{"formula": "Cr4V2O9", "sg": "P-3c1, No. 165", "xc": "r2SCAN+U", "vib. entropy (50 K) [J/(mol K)]": 4, "vib. entropy (100 K) [J/(mol K)]": 30, "vib. entropy (200 K) [J/(mol K)]": 120, "vib. entropy (298 K) [J/(mol K)]": 214, "vib. entropy (600 K) [J/(mol K)]": 434, "vib. entropy (1000 K) [J/(mol K)]": 614}
{"formula": "NbIrSn", "sg": "F-43m, No. 216", "xc": "r2SCAN meta-GGA", "vib. entropy (50 K) [J/(mol K)]": 8.1, "vib. entropy (100 K) [J/(mol K)]": 30.9, "vib. entropy (200 K) [J/(mol K)]": 70.8, "vib. entropy (298 K) [J/(mol K)]": 98.4, "vib. entropy (600 K) [J/(mol K)]": 149.1, "vib. entropy (1000 K) [J/(mol K)]": 186.9}
{"formula": "Na5Dy4Si4O16F", "sg": "I-4, No. 82", "xc": "r2SCAN meta-GGA", "vib. entropy (50 K) [J/(mol K)]": 39, "vib. entropy (100 K) [J/(mol K)]": 156, "vib. entropy (200 K) [J/(mol K)]": 402, "vib. entropy (298 K) [J/(mol K)]": 603, "vib. entropy (600 K) [J/(mol K)]": 1041, "vib. entropy (1000 K) [J/(mol K)]": 1398}
{"formula": "D019 ZrNi3", "sg": "P63/mmc, No. 194", "xc": "r2SCAN meta-GGA", "vib. entropy (50 K) [J/(mol K)]": 6.0, "vib. entropy (100 K) [J/(mol K)]": 30.4, "vib. entropy (200 K) [J/(mol K)]": 80.4, "vib. entropy (298 K) [J/(mol K)]": 116.0, "vib. entropy (600 K) [J/(mol K)]": 183.2, "vib. entropy (1000 K) [J/(mol K)]": 233.6}
{"formula": "Sr2PdSn2O8", "sg": "C2/m, No. 12", "xc": "r2SCAN meta-GGA", "vib. entropy (50 K) [J/(mol K)]": 18, "vib. entropy (100 K) [J/(mol K)]": 66, "vib. entropy (200 K) [J/(mol K)]": 170, "vib. entropy (298 K) [J/(mol K)]": 260, "vib. entropy (600 K) [J/(mol K)]": 456, "vib. entropy (1000 K) [J/(mol K)]": 615}
{"formula": "Cs2Au2TiTe4", "sg": "C222, No. 21", "xc": "r2SCAN+rVV10", "vib. entropy (50 K) [J/(mol K)]": 108.9, "vib. entropy (100 K) [J/(mol K)]": 220.5, "vib. entropy (200 K) [J/(mol K)]": 359.1, "vib. entropy (298 K) [J/(mol K)]": 444.6, "vib. entropy (600 K) [J/(mol K)]": 599.4, "vib. entropy (1000 K) [J/(mol K)]": 713.7}
{"formula": "BiI3", "sg": "P-31m", "xc": "r2SCAN+rVV10", "vib. entropy (50 K) [J/(mol K)]": 60.4, "vib. entropy (100 K) [J/(mol K)]": 116.0, "vib. entropy (200 K) [J/(mol K)]": 181.6, "vib. entropy (298 K) [J/(mol K)]": 220.4, "vib. entropy (600 K) [J/(mol K)]": 289.6, "vib. entropy (1000 K) [J/(mol K)]": 340.8, "measured": "BiI3 (AsI3 type, R-3): standard entropy = 53.7 cal/(mol K) (298 K)"}
{"formula": "SrAlGeF", "sg": "P4/nmm, No. 129", "xc": "r2SCAN meta-GGA", "vib. entropy (50 K) [J/(mol K)]": 10.4, "vib. entropy (100 K) [J/(mol K)]": 37.2, "vib. entropy (200 K) [J/(mol K)]": 86.0, "vib. entropy (298 K) [J/(mol K)]": 121.2, "vib. entropy (600 K) [J/(mol K)]": 187.6, "vib. entropy (1000 K) [J/(mol K)]": 238.0}
{"formula": "LiVPO4", "sg": "Cmcm, No. 63", "xc": "r2SCAN+U", "vib. entropy (50 K) [J/(mol K)]": 2.8, "vib. entropy (100 K) [J/(mol K)]": 18.2, "vib. entropy (200 K) [J/(mol K)]": 60.9, "vib. entropy (298 K) [J/(mol K)]": 101.5, "vib. entropy (600 K) [J/(mol K)]": 196.7, "vib. entropy (1000 K) [J/(mol K)]": 277.9}
{"formula": "BaMn2Sn2", "sg": "I4/mmm, No. 139", "xc": "r2SCAN meta-GGA", "vib. entropy (50 K) [J/(mol K)]": 32.0, "vib. entropy (100 K) [J/(mol K)]": 86.0, "vib. entropy (200 K) [J/(mol K)]": 160.5, "vib. entropy (298 K) [J/(mol K)]": 208.0, "vib. entropy (600 K) [J/(mol K)]": 294.0, "vib. entropy (1000 K) [J/(mol K)]": 357.0}
{"formula": "LiNb2O5", "sg": "Cmcm, No. 63", "xc": "r2SCAN meta-GGA", "vib. entropy (50 K) [J/(mol K)]": 7.2, "vib. entropy (100 K) [J/(mol K)]": 31.2, "vib. entropy (200 K) [J/(mol K)]": 92.8, "vib. entropy (298 K) [J/(mol K)]": 147.2, "vib. entropy (600 K) [J/(mol K)]": 266.4, "vib. entropy (1000 K) [J/(mol K)]": 364.0}
{"formula": "Ag3NbTe2S2", "sg": "Cmm2, No. 35", "xc": "r2SCAN+rVV10", "vib. entropy (50 K) [J/(mol K)]": 63.2, "vib. entropy (100 K) [J/(mol K)]": 137.6, "vib. entropy (200 K) [J/(mol K)]": 246.4, "vib. entropy (298 K) [J/(mol K)]": 318.4, "vib. entropy (600 K) [J/(mol K)]": 453.6, "vib. entropy (1000 K) [J/(mol K)]": 554.4}
{"formula": "Ba3LuRu2O9", "sg": "P63/mmc", "xc": "r2SCAN meta-GGA", "vib. entropy (50 K) [J/(mol K)]": 34, "vib. entropy (100 K) [J/(mol K)]": 114, "vib. entropy (200 K) [J/(mol K)]": 258, "vib. entropy (298 K) [J/(mol K)]": 372, "vib. entropy (600 K) [J/(mol K)]": 604, "vib. entropy (1000 K) [J/(mol K)]": 789}
{"formula": "RbPSe2S", "sg": "Immm", "xc": "r2SCAN+rVV10", "vib. entropy (50 K) [J/(mol K)]": 41.5, "vib. entropy (100 K) [J/(mol K)]": 88.0, "vib. entropy (200 K) [J/(mol K)]": 151.5, "vib. entropy (298 K) [J/(mol K)]": 195.0, "vib. entropy (600 K) [J/(mol K)]": 277.0, "vib. entropy (1000 K) [J/(mol K)]": 340.0}
{"formula": "Tl3AsO4", "sg": "P63, No. 173", "xc": "r2SCAN meta-GGA", "vib. entropy (50 K) [J/(mol K)]": 70.4, "vib. entropy (100 K) [J/(mol K)]": 136.8, "vib. entropy (200 K) [J/(mol K)]": 227.2, "vib. entropy (298 K) [J/(mol K)]": 289.6, "vib. entropy (600 K) [J/(mol K)]": 414.4, "vib. entropy (1000 K) [J/(mol K)]": 512.8}
{"formula": "BaV2SiO8", "sg": "P-3, No. 147", "xc": "r2SCAN meta-GGA", "vib. entropy (50 K) [J/(mol K)]": 19, "vib. entropy (100 K) [J/(mol K)]": 61, "vib. entropy (200 K) [J/(mol K)]": 148, "vib. entropy (298 K) [J/(mol K)]": 222, "vib. entropy (600 K) [J/(mol K)]": 390, "vib. entropy (1000 K) [J/(mol K)]": 533}